First-principles data

Calculations on the copper gold telluride CuAuTe2 [I-42d] with r2SCAN+rVV10 yield an electron occupation of the 5p subshell per tellurium atom of 4.5 and a normalized first moment of the occupied Te 5p projected density of states about EF of -3.05 eV.
With r2SCAN, we obtain for intermetallic Zr2Ni3Ga5 [Cmc21] an electron occupation of the 4p subshell per gallium atom of 2.3 and a normalized first moment of the occupied Ga 4p projected density of states about EF of -3.49 eV.
Calculations on NiCoGeO4 [Imma] with r2SCAN+U yield an electron occupation of the 4p subshell per germanium atom of 1.0, a VBM-referenced center of mass of the occupied Ge 4p partial DOS of -5.35 eV, an electron occupation of the 2p subshell per oxygen atom of 5.1 and a VBM-referenced center of mass of the occupied O 2p partial DOS of -3.77 eV.
Calculations on YBiHgO4 [C2/m] with r2SCAN yield an electron occupation of the 4d subshell per yttrium atom of 1.2, a VBM-referenced center of mass of the occupied Y 4d partial DOS of -2.93 eV, an electron occupation of the 6s subshell per bismuth atom of 1.8, a VBM-referenced center of mass of the occupied Bi 6s partial DOS of -8.33 eV, an electron occupation of the 6p subshell per bismuth atom of 1.3 and a VBM-referenced center of mass of the occupied Bi 6p partial DOS of -3.93 eV.
Calculations on the rubidium manganese tin chloride Rb4Mn3SnCl12 [Im-3m] with r2SCAN+U+rVV10 yield an electron occupation of the 5p subshell per tin atom of 1.4, an electron occupation of the 3p subshell per chlorine atom of 5.7 and a VBM-referenced center of mass of the occupied Cl 3p partial DOS of -3.12 eV.
With r2SCAN, we obtain for Ca3Cu2Si3 [Cmcm] an electron occupation of the 3d subshell per copper atom of 9.8, a normalized first moment of the occupied Cu 3d projected density of states about EF of -3.28 eV, an electron occupation of the 3p subshell per silicon atom of 3.7 and a normalized first moment of the occupied Si 3p projected density of states about EF of -2.18 eV.
With r2SCAN, we obtain for BaGa2SiS6 [P1] an electron occupation of the 3p subshell per sulfur atom of 4.7 and a VBM-referenced center of mass of the occupied S 3p partial DOS of -2.00 eV.
With r2SCAN, we obtain for intermetallic Ca3GaAlSn2 [Imm2] an electron occupation of the 4s subshell per gallium atom of 1.2, a normalized first moment of the occupied Ga 4s projected density of states about EF of -7.00 eV, an electron occupation of the 4p subshell per gallium atom of 2.7, a normalized first moment of the occupied Ga 4p projected density of states about EF of -2.71 eV, an electron occupation of the 3p subshell per aluminum atom of 2.6 and a normalized first moment of the occupied Al 3p projected density of states about EF of -2.88 eV.
Calculations on the cadmium thorium bromide CdThBr6 [R-3] with r2SCAN+rVV10 yield an electron occupation of the 4d subshell per cadmium atom of 10, a VBM-referenced center of mass of the occupied Cd 4d partial DOS of -7.05 eV, an electron occupation of the 6d subshell per thorium atom of 2.1, an electron occupation of the 5f subshell per thorium atom of 0.6, a VBM-referenced center of mass of the occupied Th 5f partial DOS of -0.73 eV and an electron occupation of the 4p subshell per bromine atom of 5.4.
Calculations on Hf4CuSi [P4/mcc] with r2SCAN yield an electron occupation of the 5d subshell per hafnium atom of 3.1, a normalized first moment of the occupied Hf 5d projected density of states about EF of -1.63 eV, an electron occupation of the 3d subshell per copper atom of 9.6, a normalized first moment of the occupied Cu 3d projected density of states about EF of -3.66 eV, an electron occupation of the 3p subshell per silicon atom of 3.0 and a normalized first moment of the occupied Si 3p projected density of states about EF of -3.31 eV.
With r2SCAN, we obtain for the lithium uranium plutonium selenide Li4UPu3Se8 [R-3m] an electron occupation of the 6d subshell per uranium atom of 2.1, an electron occupation of the 5f subshell per uranium atom of 3.1, an electron occupation of the 6d subshell per plutonium atom of 2.0, an electron occupation of the 5f subshell per plutonium atom of 5.3 and an electron occupation of the 4p subshell per selenium atom of 4.7.
With r2SCAN, we obtain for the barium ruthenium oxide Ba2RuO5 [P4/mmm] an electron occupation of the 5p subshell per barium atom of 5.9, a normalized first moment of the occupied Ba 5p projected density of states about EF of -11.38 eV, an electron occupation of the 4d subshell per ruthenium atom of 5.4, a normalized first moment of the occupied Ru 4d projected density of states about EF of -4.93 eV, an electron occupation of the 2p subshell per oxygen atom of 5.0 and a normalized first moment of the occupied O 2p projected density of states about EF of -2.57 eV.
Calculations on the lanthanum nickel germanide LaNi2Ge2 [I4/mmm] with r2SCAN yield an electron occupation of the 5d subshell per lanthanum atom of 2.2, a normalized first moment of the occupied La 5d projected density of states about EF of -2.69 eV, an electron occupation of the 4f subshell per lanthanum atom of 0.2, a normalized first moment of the occupied La 4f projected density of states about EF of -1.99 eV, an electron occupation of the 3d subshell per nickel atom of 8.9 and a normalized first moment of the occupied Ni 3d projected density of states about EF of -1.91 eV.
Calculations on the silver nickel palladium oxide Ag3NiPd3O8 [C2/m] with r2SCAN+U yield an electron occupation of the 2p subshell per oxygen atom of 4.9 and a normalized first moment of the occupied O 2p projected density of states about EF of -4.52 eV.
Calculations on La3SbN [P63/mmc] with r2SCAN+rVV10 yield an electron occupation of the 5d subshell per lanthanum atom of 2.0, a normalized first moment of the occupied La 5d projected density of states about EF of -2.13 eV, an electron occupation of the 4f subshell per lanthanum atom of 0.2, a normalized first moment of the occupied La 4f projected density of states about EF of -2.09 eV, an electron occupation of the 5s subshell per antimony atom of 1.5 and a normalized first moment of the occupied Sb 5s projected density of states about EF of -9.46 eV.
With r2SCAN+rVV10, we obtain for C19H8AuCl10Tl [P-1] an electron occupation of the 6s subshell per thallium atom of 2.0, a VBM-referenced center of mass of the occupied Tl 6s partial DOS of -3.94 eV, an electron occupation of the 6p subshell per thallium atom of 0.7, a VBM-referenced center of mass of the occupied Tl 6p partial DOS of -3.03 eV, an electron occupation of the 5d subshell per gold atom of 9.5 and a VBM-referenced center of mass of the occupied Au 5d partial DOS of -2.27 eV.
With r2SCAN, we obtain for intermetallic Ca2MgPd3Sn4 [P-4m2] an electron occupation of the 4d subshell per palladium atom of 9.4, a normalized first moment of the occupied Pd 4d projected density of states about EF of -3.27 eV, an electron occupation of the 5s subshell per tin atom of 1.5, a normalized first moment of the occupied Sn 5s projected density of states about EF of -7.50 eV, an electron occupation of the 5p subshell per tin atom of 3.2 and a normalized first moment of the occupied Sn 5p projected density of states about EF of -2.62 eV.
Calculations on Mn2Cr(PO4)3 [C2/c] with r2SCAN+U yield an electron occupation of the 3d subshell per manganese atom of 4.9, a VBM-referenced center of mass of the occupied Mn 3d partial DOS of -3.81 eV, an electron occupation of the 3d subshell per chromium atom of 4.0, a VBM-referenced center of mass of the occupied Cr 3d partial DOS of -3.32 eV, an electron occupation of the 3p subshell per phosphorus atom of 1.0 and a VBM-referenced center of mass of the occupied P 3p partial DOS of -6.11 eV.
With r2SCAN+rVV10, we obtain for Rb2KBP2 [C2/c] an electron occupation of the 4p subshell per rubidium atom of 6.0, a VBM-referenced center of mass of the occupied Rb 4p partial DOS of -11.50 eV, an electron occupation of the 3p subshell per potassium atom of 6.0, a VBM-referenced center of mass of the occupied K 3p partial DOS of -14.56 eV, an electron occupation of the 2p subshell per boron atom of 2.6 and an electron occupation of the 3p subshell per phosphorus atom of 4.2.
With r2SCAN+rVV10, we obtain for Zr2Te4O11Cl2 [P-1] an electron occupation of the 4d subshell per zirconium atom of 1.7, a VBM-referenced center of mass of the occupied Zr 4d partial DOS of -3.52 eV, an electron occupation of the 5s subshell per tellurium atom of 1.3, a VBM-referenced center of mass of the occupied Te 5s partial DOS of -8.02 eV, an electron occupation of the 5p subshell per tellurium atom of 1.9 and a VBM-referenced center of mass of the occupied Te 5p partial DOS of -4.23 eV.
Calculations on the barium lanthanum selenide Ba2La2Se5 [Cmce] with r2SCAN+rVV10 yield an electron occupation of the 5p subshell per barium atom of 6.0, a VBM-referenced center of mass of the occupied Ba 5p partial DOS of -12.49 eV, an electron occupation of the 5d subshell per lanthanum atom of 1.8, an electron occupation of the 4f subshell per lanthanum atom of 0.2, a VBM-referenced center of mass of the occupied La 4f partial DOS of -1.23 eV and an electron occupation of the 4p subshell per selenium atom of 5.0.
With r2SCAN+rVV10, we obtain for C6H2Cl4InN2S4 [Cmcm] an electron occupation of the 3p subshell per chlorine atom of 5.5 and a VBM-referenced center of mass of the occupied Cl 3p partial DOS of -2.45 eV.
With r2SCAN, we obtain for LaAl3AmO7 [P21] an electron occupation of the 5d subshell per lanthanum atom of 1.1, a VBM-referenced center of mass of the occupied La 5d partial DOS of -6.60 eV, an electron occupation of the 4f subshell per lanthanum atom of 0.2, a VBM-referenced center of mass of the occupied La 4f partial DOS of -5.58 eV, an electron occupation of the 3p subshell per aluminum atom of 0.7 and a VBM-referenced center of mass of the occupied Al 3p partial DOS of -7.38 eV.
With r2SCAN, we obtain for intermetallic FeCoAl12 [Amm2] an electron occupation of the 3d subshell per iron atom of 7.2, a normalized first moment of the occupied Fe 3d projected density of states about EF of -2.06 eV, an electron occupation of the 3d subshell per cobalt atom of 8.1, a normalized first moment of the occupied Co 3d projected density of states about EF of -2.46 eV, an electron occupation of the 3p subshell per aluminum atom of 2.1 and a normalized first moment of the occupied Al 3p projected density of states about EF of -4.65 eV.
Calculations on intermetallic Ba3Rh2In3 [Cmcm] with r2SCAN yield an electron occupation of the 5p subshell per barium atom of 5.9, a normalized first moment of the occupied Ba 5p projected density of states about EF of -13.91 eV, an electron occupation of the 4d subshell per rhodium atom of 8.7, a normalized first moment of the occupied Rh 4d projected density of states about EF of -1.79 eV, an electron occupation of the 5s subshell per indium atom of 1.5 and a normalized first moment of the occupied In 5s projected density of states about EF of -5.41 eV.
With r2SCAN, we obtain for intermetallic HfCuZn4 [P4/mmm] an electron occupation of the 5d subshell per hafnium atom of 3.7, a normalized first moment of the occupied Hf 5d projected density of states about EF of -1.88 eV, an electron occupation of the 3d subshell per copper atom of 9.8, a normalized first moment of the occupied Cu 3d projected density of states about EF of -3.41 eV, an electron occupation of the 3d subshell per zinc atom of 10 and a normalized first moment of the occupied Zn 3d projected density of states about EF of -7.70 eV.
Calculations on the barium palladium platinum arsenide Ba2PdPt3As4 [P-4m2] with r2SCAN yield an electron occupation of the 5p subshell per barium atom of 6.0, a normalized first moment of the occupied Ba 5p projected density of states about EF of -13.11 eV, an electron occupation of the 4d subshell per palladium atom of 9.3, a normalized first moment of the occupied Pd 4d projected density of states about EF of -2.94 eV, an electron occupation of the 5d subshell per platinum atom of 9.0 and a normalized first moment of the occupied Pt 5d projected density of states about EF of -3.50 eV.
Calculations on Yb4Zr3O12 [P1] with r2SCAN yield an electron occupation of the 5d subshell per ytterbium atom of 1.1, a VBM-referenced center of mass of the occupied Yb 5d partial DOS of -3.25 eV, an electron occupation of the 4f subshell per ytterbium atom of 13.1, a VBM-referenced center of mass of the occupied Yb 4f partial DOS of -1.29 eV, an electron occupation of the 4d subshell per zirconium atom of 1.7 and a VBM-referenced center of mass of the occupied Zr 4d partial DOS of -3.65 eV.
With r2SCAN, we obtain for intermetallic Au14InAl [Amm2] an electron occupation of the 5d subshell per gold atom of 9.7, a normalized first moment of the occupied Au 5d projected density of states about EF of -4.55 eV, an electron occupation of the 5s subshell per indium atom of 1.3, a normalized first moment of the occupied In 5s projected density of states about EF of -6.58 eV, an electron occupation of the 5p subshell per indium atom of 2.5 and a normalized first moment of the occupied In 5p projected density of states about EF of -4.53 eV.
With r2SCAN, we obtain for CoTi5N6 [C2/m] an electron occupation of the 3d subshell per cobalt atom of 7.5, a normalized first moment of the occupied Co 3d projected density of states about EF of -2.58 eV, an electron occupation of the 3d subshell per titanium atom of 2.4, a normalized first moment of the occupied Ti 3d projected density of states about EF of -4.23 eV, an electron occupation of the 2p subshell per nitrogen atom of 4.2 and a normalized first moment of the occupied N 2p projected density of states about EF of -5.29 eV.
Calculations on the lanthanum platinum antimonide LaPt5Sb [R-3] with r2SCAN yield an electron occupation of the 5s subshell per antimony atom of 1.6, a normalized first moment of the occupied Sb 5s projected density of states about EF of -10.17 eV, an electron occupation of the 5p subshell per antimony atom of 3.1 and a normalized first moment of the occupied Sb 5p projected density of states about EF of -4.63 eV.
Calculations on C12H9ClN2O4 [P-1] with r2SCAN+rVV10 yield an electron occupation of the 2p subshell per carbon atom of 2.7, a VBM-referenced center of mass of the occupied C 2p partial DOS of -5.02 eV, an electron occupation of the 1s subshell per hydrogen atom of 0.7, a VBM-referenced center of mass of the occupied H 1s partial DOS of -5.94 eV, an electron occupation of the 2p subshell per oxygen atom of 4.7 and a VBM-referenced center of mass of the occupied O 2p partial DOS of -3.42 eV.